Q: What does r2SCAN shifted to the HSE06 gap give for Li2LaIrH8 (P-3)?
A: The n(0) is 2.23, the ε$_∞$ is 4.97, the refractive index n (λ = 589 nm) is 2.34, the static electronic birefringence is 0.085, the Δn at 589 nm is 0.075 and the Abbe number V$_d$ is 14.

Task: estimate the r2SCAN meta-GGA result for Zn$_2$TeS (Cm) (remark: signs depend on the cell's orientation).
Answer: r$_{11}$^ion -0.18 pm/V, r$_{23}$^ion 0.38 pm/V, r$_{42}$^ion 0.31 pm/V, r$_{53}$^ion 0.21 pm/V, r$_{31}$^ion 0.15 pm/V and r$_{51}$^ion -0.12 pm/V

Q: What does r2SCAN+rVV10 give for Fd$\bar{3}$m MgAl$_2$O$_4$(110)/P$\bar{4}$m2 HgCdTe$_2$(100) [zincblende (110)]?
A: The interfacial work of separation is 0.487 J m-2, the shortest distance across the interface is 2.20 Å and the dipole potential step across the interface is -0.0949 eV.

Task: estimate the rev-vdW-DF2 result for PbSnSSe (R3m) (at a pressure of 2 GPa).
Answer: lowest zone-centre optic mode frequency (negative when imaginary) 43.50 1/cm

Task: estimate the r2SCAN meta-GGA result for Ag$_2$MgO$_4$ (I4$_1$/a) (remark: has imaginary modes; without LO-TO splitting).
Answer: top zone-centre optical mode 613 1/cm

Q: What does r2SCAN meta-GGA give for ZrCoZn2 (Cmcm)?
A: The Co quadrupolar coupling magnitude is 37.9 MHz, the highest nuclear quadrupole resonance frequency of cobalt is 8.07 MHz, the Zn-site V$_{zz}$ is 3.38 ×10²¹ V/m², the EFG asymmetry (Zn) is 0.97, the Zn quadrupolar coupling magnitude is 9.97 MHz and the highest nuclear quadrupole resonance frequency of zinc is 2.65 MHz.

Q: What does r2SCAN+rVV10 give for C$_{16}$H$_{24}$CdN$_8$O$_8$ (P$\bar{1}$)?
A: The DOS effective mass m$_d$* of the conduction band is 5.0 m0, the N$_c$ at 300 K is 2.8e+20 cm^-3, the energy distance from the lowest conduction band to the next is 0.08 eV, the effective mass of holes is 5.5 m0, the m$_{dh}$* is 6.2 m0 and the effective valence band density of states (300 K) is 3.9e+20 cm^-3.

Q: What does r2SCAN meta-GGA give for SrPdNpO$_6$ (P$\bar{3}$1c)?
A: The 2p orbital population per O atom (occupied states) is 4.7 and the centre of gravity of the occupied O 2p states with respect to the top of the valence band is -2.77 eV.

Q: What does r2SCAN meta-GGA give for PbZn$_4$SSe$_4$ (R3m)?
A: The cell volume per atom is 20.1 A^3/atom.

Task: estimate the r2SCAN meta-GGA result for the (1 1 0) surface plane of YRhPdIn (F$\bar{4}$3m) (4.7 Å thick film).
Answer: ⟨d$_{NN}$⟩ 2.689 Å, slab thickness between the outermost nuclei 2.680 Å and minimum nearest-neighbour distance 2.623 Å

Task: estimate the r2SCAN meta-GGA result for Co$_3$Pd$_5$ (Cmmm).
Answer: G-modulus 71 GPa and Young modulus 189 GPa

Task: estimate the PBEsol+D3(BJ) result for AsSe$_2$ (C2/m) (at a pressure of 8 GPa).
Answer: cell volume per atom 18.6 A^3/atom

Q: What does r2SCAN+rVV10 give for F-43m ZnSe(100) on P-4m2 InGaP2(001) [zincblende (100)], fit 4?
A: The minimum film–substrate interatomic distance is 2.32 Å.

Task: estimate the r2SCAN meta-GGA result for TiFe$_4$Rh (F$\bar{4}$3m).
Answer: E$_{form}$ -0.16 eV atom⁻¹

Task: estimate the r2SCAN meta-GGA result for CoZn$_4$ (I4/mmm).
Answer: g(E$_F$) 0.23 per eV per atom

Task: estimate the r2SCAN meta-GGA result for Ru2P on β-Ga2O3(100).
Answer: specific interfacial energy 1.88 J m-2

Task: estimate the r2SCAN+U result for CuMg$_{30}$MnO$_{32}$ (P4/mmm).
Answer: μ_Cu -0.66 Bohr magnetons and μ_Mn 4.18 Bohr magnetons

Q: What does r2SCAN meta-GGA give for YbPdPb (P$\bar{6}$2m)?
A: The wavelength of the dip in reflectivity is 400 nm and the reflectivity at the dip wavelength is 42 %.

Q: What does r2SCAN+rVV10 give for Na$_3$Pm$_2$BiTe$_6$ (C2/m) (remark: 4f levels left out)?
A: The energy above hull (E$_{hull}$) is 6 meV/atom, the crystallographic density D$_x$ is 5.69 g cm⁻³ and the E$_{form}$ (SOC) is -1.232 eV atom⁻¹.

Q: What does r2SCAN meta-GGA give for SrPt(PO$_4$)$_2$ (C2/m) (remark: without LO-TO splitting)?
A: The top zone-centre optical mode is 1208 1/cm.

Task: estimate the r2SCAN meta-GGA result for Li3TaO4 (P2/c).
Answer: vib. free energy (50 K) 70 meV/atom, vib. free energy (100 K) 69 meV/atom, vib. free energy (200 K) 62 meV/atom, vib. free energy (298 K) 48 meV/atom, vib. free energy (600 K) -30 meV/atom and vib. free energy (1000 K) -190 meV/atom

Task: estimate the r2SCAN meta-GGA result for Cr$_2$Ni$_9$Sn (P4/mmm).
Answer: Cr 3d projected DOS at the Fermi level (states/eV per Cr atom) 1.28, Ni 3d projected DOS at the Fermi level (states/eV per Ni atom) 0.93, Sn 5s projected DOS at the Fermi level (states/eV per Sn atom) 0.032 and Sn 5p projected DOS at the Fermi level (states/eV per Sn atom) 0.19

Task: estimate the r2SCAN+U result for monoclinic LaNiO6Te (C2, No. 5) (at T = 600 K).
Answer: cubic anharmonic force as a percentage of the harmonic force at classical thermal displacements 20, percentage of the inverse lifetime of heat-carrying phonons due to four-phonon collisions 8 and percentage contribution of tunneling to thermal conductivity 12

Task: estimate the r2SCAN meta-GGA result for MnNi2ZnN (P4/mmm).
Answer: d ln μ/d ln V of the magnetic moment μ 0.70 and bulk modulus 181 GPa

Q: What does DFT (PBEsol) give for Mo$_2$Si$_3$C$_5$ (R3m) (uniaxial [0001] strain of -1.5%)?
A: The electronic DOS in a window of about ±0.2 eV centered on the Fermi energy is 0.336 states/eV per atom, the energy relative to the unstrained structure is 3.306 meV/atom and the uniaxial stress (tension positive) is -6.311 GPa.

Q: What does r2SCAN meta-GGA give for BaZnP$_2$O$_7$ (P$\bar{1}$) (calculated at 600 K)?
A: The median mean free path Λ of thermal energy carriers is 4.1 nm, the median group velocity v$_g$ of the heat carriers is 2.4 km s⁻¹ and the τ$_{median}$ of heat-conducting phonons is 1.7 ps.

Task: estimate the r2SCAN+rVV10 with HSE06 band edges result for CuPd(110) on NaF(001).
Answer: barrier height Φ$_{Bn}$ 4.45 eV

Task: estimate the DFT (PBEsol) result for TiNb (P$\bar{6}$m2) (3/3 superlattice).
Answer: electronic DOS in a window of about ±0.4 eV centered on the Fermi energy 1.386 states/eV per atom

Task: estimate the r2SCAN+DMFT at 600 K with a fixed double counting result for MoMnAs2 (Pmn21).
Answer: DMFT magnetic-ion character of the band-edge states (lesser of the two edge values, 0 if there is no gap or a broad band defines it) 0.00 % and DMFT lasting moment m averaged over the Mn sites 2.76 Bohr magnetons

Q: What does r2SCAN meta-GGA give for La$_2$Cr$_2$C$_3$ (C2/m)?
A: The cell volume per atom is 15.2 A^3/atom.

Task: estimate the r2SCAN with HSE06 band edges result for H at an interstitial site (H$_\text{i}$) in Li$_8$Ta$_2$O$_9$ (P$\bar{1}$).
Answer: (+1/−1) defect level above the top of the valence band 3.44 eV and (+1/−1) defect level below the bottom of the conduction band 2.12 eV

Task: estimate the HSE06 hybrid DFT result for B-doped ZrSi(001)/Si(111) interface (B on Si site) (1.95×10¹⁴ atoms/cm²) (remark: a nearly equal site gives another shift; a lone dopant may differ; an idealized interface; the same calculation in r2SCAN failed its lab check).
Answer: Φ$_{Bn}$ 0.87 eV and valence-band Schottky barrier 0.28 eV